Calculated properties

We ran r2SCAN+D3(BJ)-ATM on V₂Ca₃O₈ (C2/m) and found that its atomic volume is 12.8 Å³ per atom.